First-principles data

Gd2Ge2OSc2 (space group I4/mmm, No. 139) by r²SCAN → states at the Fermi level 0.27 per eV per atom
Au2Dy5Sb (space group I4/mcm, No. 140) by r²SCAN → electrons outside the atoms per formula unit 0.11